{"compound": "Cs2AgCuO2", "space_group": "C2/m", "system": "(010) surface, 5.9 Å film", "method": "GGA-PBE", "theoretical band gap [eV]": 0.91}
{"compound": "TiCr3B4", "space_group": "Cm", "method": "r²SCAN", "magnetic moment [μB per atom]": 0.00}